{"formula": "lithium radium silver arsenide (LiRaAgAs2)", "sg": "I-4m2", "xc": "r²SCAN", "unit-cell volume [Å³]": 237.2, "number of atoms in the cell": 10, "volume per atom [Å³]": 23.72}
{"formula": "intermetallic VMoIrAu", "sg": "Pmmm", "xc": "MS-PBEl", "unit-cell volume (4 atoms) [Å³]": 58.47}
{"formula": "zircon-type GdVO4", "xc": "PBE+U", "unit-cell volume [Å³]": 337.9, "number of formula units Z": 4}
{"formula": "Al15Ti8SbO40", "sg": "Pm", "xc": "HSE", "unit-cell volume [Å³]": 668.2, "number of formula units Z": 1}
{"formula": "BaPuS3", "sg": "Pnma", "xc": "r2SCAN+rVV10", "unit-cell volume (Z = 4) [Å³]": 549.4}
{"formula": "Cd2SbNbAs4", "sg": "Pmm2", "xc": "optB86b-vdW", "unit-cell volume [Å³]": 228.3, "number of formula units Z": 1, "volume per atom [Å³]": 28.53}
{"formula": "intermetallic NaGdGa4", "sg": "P-6m2", "xc": "r²SCAN", "unit-cell volume (6 atoms) [Å³]": 119.3}
{"formula": "WGaSe4", "sg": "C2/m", "xc": "DFT-LDA", "unit-cell volume (Z = 4) [Å³]": 492.5, "volume per atom [Å³]": 20.52}